First-principles data

[r²SCAN with HSE06 band edges] Sc3InS6 (space group No. 146), Sc_i center (remark: further charges may be stable): 0–0 transition energy for hole capture starting from charge state +2 = 1.57 eV, reorganization energy for hole capture by the q = +2 defect = 0.40 eV, photoluminescence peak energy for radiative recombination of a valence-band hole with the defect in charge state +2 = 1.17 eV, full width at half maximum of the emission band at 300 K for hole capture at charge +2 = 0.36 eV
[r²SCAN] Y6P5Te (space group No. 12): L* (CIELAB colour) = 66, colour parameter a* = -1, b* = 0.00, colour coordinate C* (CIELAB) = 1
[r²SCAN+rVV10] LaNbO3(O2) (space group No. 14): magnetic moment = 0.00 μB per atom
[GGA-PBEsol] Co2Ga2GeSb (space group No. 160): formation energy from the elements = -0.17 eV/atom
[HSE06 + SOC] MgZnTe2 (space group Pmn21), holes: thermopower at 300 K for a doping level of 1e+18 cm⁻³ = 484 μV/K, thermopower at 300 K for a doping level of 1e+19 cm⁻³ = 293 μV/K, thermopower at 300 K for a doping level of 1e+20 cm⁻³ = 129 μV/K, thermopower at 300 K for a doping level of 1e+21 cm⁻³ = 33 μV/K
[r²SCAN+U] LiCoAlF6 (space group P42nm): Co 3d electron count per atom (filled states) = 7.1, occupied Co 3d band centre relative to the VBM = -1.99 eV, Al 3p electron count per atom (filled states) = 0.5, occupied Al 3p band centre relative to the VBM = -5.31 eV, F 2p electron count per atom (filled states) = 5.7, occupied F 2p band centre relative to the VBM = -3.99 eV
[r²SCAN] YCo2NiB (space group No. 123): N(EF) = 0.16 per eV per atom
[r²SCAN] Sc2Co3Ga4 (space group Fmmm) (remark: metallic, and in good metals electrons carry most of the heat): bulk/shear modulus ratio = 2.50, longitudinal sound velocity = 5.13 km s⁻¹, transverse wave speed cT = 2.62 km s⁻¹, mean sound speed = 2.93 km s⁻¹, Debye temperature = 355 K, theoretical minimum κL = 0.95 W/(m K)
[r²SCAN] CsCu2Se2 (space group I4/mmm): bandwidth of hyperbolic dispersion = 0.50 eV, average imaginary part of the interband relative permittivity (800–2500 nm) = 2.4
[r²SCAN+U] Sr2YCu2MnO7 (space group No. 46): unsigned quadrupole coupling constant (QCC) of Mn = 38.7 MHz, highest Mn NQR frequency = 11.1 MHz
[r²SCAN+rVV10] C12H14N4O4 (space group No. 43): formation energy from the elements = -0.28 eV/atom
[r²SCANh] Ba2Bi2O5 (space group No. 14), uniaxial strain ε = -0.75% along [010]: theoretical band gap Eg = 2.94 eV
[MACE-MPA-0 (machine-learned potential)] La4N2O3 (space group No. 12): GH = 33.65 GPa, polycrystalline Young's modulus (Hill) = 88.17 GPa, Poisson's ratio (Hill) = 0.310, isotropic aggregate VP = 4.509 km s⁻¹, polycrystalline shear wave velocity = 2.365 km s⁻¹, Debye temperature from elastic constants = 293.2 K
[r²SCAN] Al4Si (space group I4/m): Al 3p electron count per atom (filled states) = 2.0, EF-referenced center of mass of the occupied Al 3p partial DOS = -4.92 eV, Si 3p electron count per atom (filled states) = 2.6, EF-referenced center of mass of the occupied Si 3p partial DOS = -4.51 eV
[the study of adsorption in HSE06+D4 (starting from r²SCAN's structures)] chalcopyrite CdSnP2 (110) surface (space group No. 122), slab: large: ΔE_ads(CO) at the HSE06-D4 level = -0.76 eV
[r²SCAN+U] Co3OF5 (space group No. 2): minimum cobalt–oxygen bond distance d_min = 1.74 Å, minimum cobalt–fluorine bond distance d_min = 1.97 Å
[r²SCAN+rVV10] ordered SrSe0.2S0.8 (space group No. 12): average electron effective mass = 0.41 m_0
[r²SCAN] CdPtSbO6 (space group No. 163): (ρλ)_max (worst transport axis) = 51.9 ×10⁻¹⁶ Ω m², degree of transport spin polarisation = -99 %
[r²SCAN+rVV10] K5SbO4Br2 (space group No. 38): energy above the ground-state hull = 83 meV/atom, cohesive energy = 3.58 eV/atom, density ρ = 3.15 g/cm³, formation energy E_f calculated with spin–orbit coupling (SOC) = -1.765 eV/atom
[r²SCAN] KIO4 (space group No. 88): static relative permittivity = 5.7; vs experiment: static permittivity = 5.09 (scheelite structure, polycrystal, 298 K)
[r²SCAN] NiCuBi2 (space group No. 164): L* (CIELAB colour) = 85, colour parameter a* = 2, b* = 3, colour coordinate C* (CIELAB) = 4
[r²SCAN] NbCrB4 (space group Immm): L* (CIELAB colour) = 79, colour parameter a* = 2, b* = 6, colour coordinate C* (CIELAB) = 6
[r²SCAN] ZrOSe (space group No. 198): largest electro-optic tensor element rij = 3.55 pm/V, largest product of the cubed refractive index and the Pockels coefficient = 83.5 pm/V, maximum electro-optic figure of merit n³r/ε (ε along the field) = 4.46 pm/V, index of refraction = 2.865
[HSE] MgCuF4 (space group No. 14): lowest ω_opt(Γ) (< 0 if imaginary) = 88.77 1/cm
[r²SCAN with HSE06 band edges] 10H-SiC (space group No. 156), B_C center, Wyckoff site 1a, (x, y, z) = (0, 0, 0.48), atomic chemical potentials minimizing the defect formation energy: formation energy at the VBM for charge state +1 = 1.50 eV, formation energy at the VBM for charge state 0 = 1.93 eV, formation energy at the VBM for charge state -1 = 3.02 eV
[r²SCAN] NaCuS2 (space group No. 58): compression modulus = 37 GPa
[r²SCAN] La5RuZn2 (space group Pbam): N(EF) = 1.01 per eV per atom
[HSE] Cs2SrPbBi2 (space group No. 115) (remark: without LO-TO splitting): highest optical phonon frequency at Γ = 124 1/cm
[r²SCAN] delta′-SrSiO3: avg. Bader vol. (Sr) = 16.8 Å³, avg. Bader vol. (Si) = 2.8 Å³, avg. Bader vol. (O) = 16.2 Å³
[r²SCAN] CaBe2Ge2 (space group No. 129): highest phonon energy ħω_max = 68 meV
[r²SCAN + SOC] ordered Mg0.25Hg0.75Se (space group No. 215), mobile holes (h⁺) (remark: The undoped crystal's own electrons and holes change the coefficient by 10 μV/K or more up to 10¹⁸ per cm³ at 300 K, up to 10¹⁹ at 600 K and up to 10²⁰ at 900 K, and the second set's often at heavier doping and lower temperature too. Those values, of which some even have their sign reversed, hang on the gap, and on giving electrons and holes the same relaxation time. r2SCAN usually makes a gap too narrow. HSE06 gives these bands a gap of 0.65 eV): thermopower at 900 K for a doping level of 1e+18 cm⁻³ = -105 μV/K, thermopower at 900 K for a doping level of 1e+19 cm⁻³ = 58 μV/K, thermopower at 900 K for a doping level of 1e+20 cm⁻³ = 296 μV/K, thermopower at 900 K for a doping level of 1e+21 cm⁻³ = 148 μV/K
[r²SCAN+rVV10] PtAlSe4 (space group No. 10): Pt 5d electron count per atom (filled states) = 8.4, EF-referenced center of mass of the occupied Pt 5d partial DOS = -3.97 eV, Al 3p electron count per atom (filled states) = 1.8, Se 4p electron count per atom (filled states) = 4.3, EF-referenced center of mass of the occupied Se 4p partial DOS = -3.03 eV